According to r²SCAN+rVV10 with HSE06 band edges, a tellurium self-interstitial (Te_{i}) in BaY2Te4 [Pnma, no. 62] (in the growth that favours it most) (remark: further charges may be stable) has a defect formation energy ΔHD,q (q = 0, EF = EV) of 1.34 eV, a defect formation energy ΔHD,q (q = -1, EF = EV) of 2.62 eV and a defect formation energy ΔHD,q (q = -2, EF = EV) of 3.87 eV.

According to r²SCAN with HSE06 band edges, a substitutional carbon impurity at the oxygen site (CO) in Ag10Si4O13 [P-1, no. 2] (site 2i at 0.18 0.12 0.22, in equilibrium with the phases into which the crystal would decompose) has a defect formation energy ΔHD,q (q = -2, EF = EV) of 12.50 eV.

At the r²SCAN with HSE06 band edges level, a sulfur self-interstitial (S_{i}) in strontium thioaluminate [Fddd, no. 70] (in the growth that favours it most) shows a defect formation energy ΔHD,q (q = +2, EF = EV) of -0.28 eV, a defect formation energy ΔHD,q (q = +1, EF = EV) of 0.28 eV, a defect formation energy ΔHD,q (q = 0, EF = EV) of 1.01 eV, a defect formation energy ΔHD,q (q = -1, EF = EV) of 4.04 eV and a defect formation energy ΔHD,q (q = -2, EF = EV) of 6.21 eV.

According to r²SCAN with HSE06 band edges, Si vacancy in CdSiAsP [Cc] (in the growth that favours it most) has a defect formation energy ΔHD,q (q = +3, EF = EV) of 2.04 eV, a defect formation energy ΔHD,q (q = +2, EF = EV) of 1.20 eV, a defect formation energy ΔHD,q (q = +1, EF = EV) of 1.70 eV, a defect formation energy ΔHD,q (q = 0, EF = EV) of 2.30 eV, a defect formation energy ΔHD,q (q = -1, EF = EV) of 3.68 eV and a defect formation energy ΔHD,q (q = -2, EF = EV) of 4.80 eV.

According to r²SCAN with HSE06 band edges, a substitutional erbium impurity at the vanadium site (Er_{V}) in vanadium pentoxide [Cc, no. 9] (site 4a at 0 0.13 0, in the growth that favours it most) has a defect formation energy ΔHD,q (q = +1, EF = EV) of 2.88 eV, a defect formation energy ΔHD,q (q = 0, EF = EV) of 4.75 eV and a defect formation energy ΔHD,q (q = -2, EF = EV) of 7.39 eV.

At the r²SCAN with HSE06 band edges level, As vacancy in zircon-type ScAsO4 [I41/amd] (in the growth that favours it most) shows a defect formation energy ΔHD,q (q = +2, EF = EV) of 1.91 eV, a defect formation energy ΔHD,q (q = +1, EF = EV) of 3.91 eV, a defect formation energy ΔHD,q (q = 0, EF = EV) of 6.53 eV, a defect formation energy ΔHD,q (q = -1, EF = EV) of 9.45 eV and a defect formation energy ΔHD,q (q = -5, EF = EV) of 22.54 eV.

According to r²SCAN with HSE06 band edges, a substitutional magnesium impurity at the aluminum site (MgAl) in ordered In0.75Al0.25N [Cm, no. 8] (in equilibrium with the phases into which the crystal would decompose) has a defect formation energy ΔHD,q (q = 0, EF = EV) of 1.25 eV and a defect formation energy ΔHD,q (q = -1, EF = EV) of 1.30 eV.

According to r²SCAN+rVV10 with HSE06 band edges, a substitutional germanium impurity at the arsenic site (GeAs) in K2AgAs3Se6 [P2_1/c, no. 14] (site 4e at 0.39 0.17 0.51, in the growth that favours it most) has a defect formation energy ΔHD,q (q = +1, EF = EV) of 0.55 eV, a defect formation energy ΔHD,q (q = 0, EF = EV) of 0.89 eV and a defect formation energy ΔHD,q (q = -1, EF = EV) of 1.64 eV.

According to r²SCAN+rVV10 with HSE06 band edges, a substitutional fluorine impurity at the tellurium site (FTe) in ordered GeTe0.25Se0.75 [R3m, no. 160] (in the growth that favours it most) (remark: further charges may be stable) has a defect formation energy ΔHD,q (q = +1, EF = EV) of 0.98 eV and a defect formation energy ΔHD,q (q = -1, EF = EV) of 1.66 eV.

According to r²SCAN+rVV10 with HSE06 band edges, a missing selenium atom (VSe) in ordered CdTe0.25Se0.75 [Pmm2, no. 25] (site 2g at 0 0.26 0.78, in the growth that favours it most) (remark: further charges may be stable) has a defect formation energy ΔHD,q (q = +2, EF = EV) of 0.06 eV, a defect formation energy ΔHD,q (q = +1, EF = EV) of 1.25 eV and a defect formation energy ΔHD,q (q = 0, EF = EV) of 1.62 eV.

According to r²SCAN with HSE06 band edges, a gold self-interstitial (Au_{i}) in Au2(Se2O5)(SeO3)2 [C2/c, no. 15] (in equilibrium with the phases into which the crystal would decompose) (remark: further charges may be stable) has a defect formation energy ΔHD,q (q = +3, EF = EV) of -1.28 eV and a defect formation energy ΔHD,q (q = +2, EF = EV) of -0.86 eV.

At the r²SCAN with HSE06 band edges level, a missing oxygen atom (VO) in La2Ti2O5S2 [I4/mmm, no. 139] (site 8g at 0 0.5 0.09, in the growth that favours it most) (remark: further charges may be stable; By its imaginary polar vibration the perfect crystal would distort at 0 K, and these numbers are for the undistorted form) shows a defect formation energy ΔHD,q (q = +2, EF = EV) of -1.98 eV and a defect formation energy ΔHD,q (q = +1, EF = EV) of -0.15 eV.